{"formula": "tetragonal YBiTe", "sg": "#129", "xc": "r2SCAN+rVV10", "cell volume [Å³]": 177.2, "number of atoms in the cell": 6}
{"formula": "zinc blende boron antimonide", "xc": "PBE+D3(BJ)", "cell volume [Å³]": 146.0, "number of formula units Z": 4}
{"formula": "cubic perovskite barium ruthenate", "sg": "#221", "xc": "SevenNet-l3i5 (machine-learned potential)", "cell volume (Z = 1) [Å³]": 67.12, "volume per atom [Å³]": 13.42}
{"formula": "LaYMg6", "sg": "P4/mmm", "xc": "HSE12", "cell volume (Z = 1) [Å³]": 203.5, "volume per atom [Å³]": 25.44}